Simulation summary

orthorhombic bismuth antimonide (BiSb) (No. 51), start: HSE06 by G₀W₀@HSE06 with spin-orbit coupling => class margin from G₀W₀ quasiparticle energies 0.14 eV, E_inv (G0W0, negative for inverted bands) -2.14 eV, lasting inversion energy from one-shot GW -0.14 eV
rhombohedral Sb2Po2S (No. 166), start: HSE06 by G₀W₀@HSE06 with spin-orbit coupling => class margin from G₀W₀ quasiparticle energies 0.57 eV, E_inv (G0W0, negative for inverted bands) -0.78 eV